Calculated properties

Calculations on ZrHfSe4 (P2/m) with r2SCAN+D3(BJ) yield a mean distance from the Hf site to its 6 nearest neighbours of 2.664 Å.